Simulation summary

| Compound | Symmetry | Case | Theory | Remark | Result |
|---|---|---|---|---|---|
| Na3AgO2 | Ibam, no. 72 | - | r²SCAN | - | effective LO phonon energy ħω_LO 51 meV |
| SrY2O4 | Cmcm, no. 63 | O_i | r2SCAN with HSE06 band edges | - | (+/0) thermodynamic transition level above the valence band edge 0.93 eV; (+/0) thermodynamic transition level below the conduction band edge 3.77 eV; (0/2-) thermodynamic transition level above the valence band edge 2.94 eV; (0/2-) thermodynamic transition level below the conduction band edge 1.76 eV |
| PtCOI2 | C2/c, no. 15 | - | r2SCAN+rVV10 | - | V_zz(C) -6.24 ×10²¹ V/m²; asymmetry parameter of the electric field gradient at C 0.05; V_zz(O) -1.88 ×10²¹ V/m²; asymmetry parameter of the electric field gradient at O 0.24; modulus of the oxygen nuclear quadrupole coupling e²Qq/h 1.16 MHz; highest O NQR frequency 0.345 MHz |
| Ti2Ni2Pt | P4/mbm, no. 127 | - | r²SCAN | - | enthalpy of formation -0.66 eV per atom |
| Th11Ru12C18 | I-43m, no. 217 | 99Ru nuclear gamma resonance (NGR) spectrum | r²SCAN | - | Ru isomer shift relative to Ru metal -0.04 mm/s; quadrupole coupling eQV_zz at the Ru site -0.37 mm/s; V_zz(Ru) -4.84 ×10²¹ V/m²; asymmetry parameter of the electric field gradient at Ru 0.39 |
| In4NAs3 | Pmm2 | - | r²SCAN | - | cell volume per atom 24.7 A^3/atom |
| Rb3ZnH5 | I4/mcm, no. 140 | - | r²SCAN | - | energy above the convex hull 0.0 meV/atom; cohesive energy (E_coh) 2.02 eV per atom; density 3.05 g/cm3 |
| Li2YO6I | R-3, no. 148 | under an applied pressure of 8 GPa | HSE06+BSE | - | E_b (lowest direct exciton) 1.625 eV; first bright exciton energy E_X 4.520 eV; refractive index at 589 nm including excitonic effects 1.971 |
| NaS2 | I-42d, no. 122 | Br_S, at (0.03, 0.25, 0.3), Wyckoff 16e, for the growth condition that minimizes the defect's E_f | r2SCAN with HSE06 band edges | - | defect formation energy E^f for a mid-gap Fermi level 0.65 eV |
| Ca3Rh | P63/m | - | r²SCAN | - | absorption cross section per particle volume (C_abs/V) for a small sphere immersed in water, 400 to 700 nm 32 μm²/μm³; absorption cross section per particle volume (C_abs/V) for a small sphere immersed in water, 700 to 1350 nm 7.5 μm²/μm³ |
| CdSc2Se4 | Fd-3m, no. 227 | In_Cd, growth conditions giving the lowest defect formation energy | r2SCAN+rVV10 with HSE06 band edges | - | defect formation energy E^f for a mid-gap Fermi level -0.31 eV |
| Cs2LiEuBr6 | Fm-3m, no. 225 | - | r2SCAN+rVV10 | - | single-crystal elastic constant C11 36.3 GPa; single-crystal elastic constant C12 14.3 GPa; single-crystal elastic constant C44 10.8 GPa |
| CrRuF6 | R-3, no. 148 | - | r2SCAN+U shifted to the HSE06 gap | - | refractive index for 589 nm light polarised normal to the c axis 1.84; n (E ∥ c, λ = 589 nm) 1.88 |
| PtAg8 | I4/mmm, no. 139 | Pd_Ag (next to 10 Ag and 2 Pt), sublattice concentration 1/24 | BEEF-vdW | - | DOS within ~0.4 eV of E_F 0.272 states/eV per atom |
| VCrMn2Fe2Ge2 | R3m, no. 160 | - | revTPSS | the magnetic order is undecided | magnetic moment 0.13 μB per atom |
| BaPd2S3 | P41212 | - | r²SCAN | - | valence-band hole effective mass within the ab plane 1.1 m0; m_h* along c 1.7 m0 |
| HfTiS4 | P2/m | - | r2SCAN+rVV10 | - | single-crystal elastic constant C11 155 GPa; single-crystal elastic constant C12 29.8 GPa; single-crystal elastic constant C13 9.0 GPa; single-crystal elastic constant C22 154 GPa; single-crystal elastic constant C23 8.9 GPa; single-crystal elastic constant C33 39.3 GPa |
| BaY2Ni4Ga2 | C2/m | - | r²SCAN | - | width of the photon-energy range with hyperbolic dispersion 0.00 eV; mean ε2 over 800–2500 nm (interband only, no Drude term) 35 |
| Ca3BiP | Pm-3m, no. 221 | - | HSE06 | - | cell volume per atom 31.7 A^3/atom |
| NbMnP | Pnma, no. 62 | - | r²SCAN | - | one-dimensional r.m.s. amplitude of vibration of niobium atoms at 298 K 0.060 Å; one-dimensional r.m.s. amplitude of vibration of manganese atoms at 298 K 0.061 Å; one-dimensional r.m.s. amplitude of vibration of phosphorus atoms at 298 K 0.061 Å |
| VH2/InP(001) Schottky contact | - | - | r²SCAN | - | interfacial energy per unit area (γ_int) 0.73 J m⁻² |
| LaMnCuC | P4/nmm, no. 129 | - | r²SCAN | - | density of electronic states at ε_F 0.31 per eV per atom |
| Mn2Ti3V(PO4)6 | P1, no. 1 | - | r2SCAN+U | - | bulk modulus B 137 GPa |
| NaCrSeS | R3m | at 300 K | r²SCAN | - | wavenumber below which vibrational modes carry 50% of the heat current 89 1/cm; wavenumber below which vibrational modes carry 90% of the heat current 159 1/cm |
| Cr3(PO4)4 | Cccm | - | r2SCAN+U+rVV10 | - | magnetic moment 0.26 μB per atom |
| CeFe2Ge2 | I4/mmm, no. 139 | - | r²SCAN | - | single-crystal elastic constant C11 166 GPa; single-crystal elastic constant C12 82.2 GPa; single-crystal elastic constant C13 66.2 GPa; single-crystal elastic constant C33 176 GPa; single-crystal elastic constant C44 50.1 GPa; single-crystal elastic constant C66 81.5 GPa |
| RbNa2BN2 | I4/mmm, no. 139 | in the unit cell of KNa2BN2 | DD-r2SCANH | - | calculated E_gap 4.86 eV |
| Ho3Tm5N8 | R-3m, no. 166 | - | r2SCAN shifted to the HSE06 gap | 4f levels left out | calculated excess of the optical onset over the energy gap 0.40 eV; lowest photon energy with direct absorption coefficient α_dir ≥ 10 μm⁻¹ 1.52 eV; direct-transition absorption coefficient α(589 nm) 20 per μm; ideal solar cell efficiency for a 0.5 μm thick absorber with direct absorption only 21.1 % |
| Y3ScO6 | R-3, no. 148 | free holes | HSE06+SOC | The holes are so heavy that they may hop rather than move in bands, which the calculation assumes | Seebeck coefficient (1e+18 cm⁻³ doping, 900 K) 876 μV/K; Seebeck coefficient (1e+19 cm⁻³ doping, 900 K) 678 μV/K; Seebeck coefficient (1e+20 cm⁻³ doping, 900 K) 480 μV/K; Seebeck coefficient (1e+21 cm⁻³ doping, 900 K) 282 μV/K |
| TiSHCl | R3m, no. 160 | - | TM | - | m_h* (harmonic average over directions) 1.053 m0 |
| ordered Hf0.5Ti0.5Fe | P4/mmm, no. 123 | - | r²SCAN | metallic, and in good metals electrons carry most of the heat | B/G 1.81; longitudinal sound velocity v_L 5.75 km s⁻¹; shear wave velocity 3.25 km s⁻¹; mean sound velocity v_m 3.61 km s⁻¹; T_D 446 K; theoretical minimum κ_L 1.2 W m⁻¹ K⁻¹ |
| UIrGa5 | P4/mmm, no. 123 | (001) face, UGa-terminated, with 2 Ga beneath | r²SCAN | - | work function Φ 3.30 eV |